Q: What does r²SCAN give for the La 3d level in rhombohedral perovskite LaAlO$_{3}$ (reference: fcc lanthanum, in space group 225)?
A: The core-level shift excluding final-state screening is -3.06 eV and the final-state contribution to the core-level shift is 3.77 eV.